Simulation summary

compound & symmetry & functional & free-carrier plasma frequency [eV] & √⟨v_F²⟩ [×10⁵ m/s] & product of resistivity and mean free path [×10⁻¹⁶ Ω m²] & smallest principal plasma frequency [eV] & max. plasma freq. [eV] & resistivity–mean free path product along the best axis [×10⁻¹⁶ Ω m²] \\
\hline
BaV10S16 & P-1 & r2SCAN & 0.52 & 1.11 & 216 & 0.24 & 0.78 & 104 \\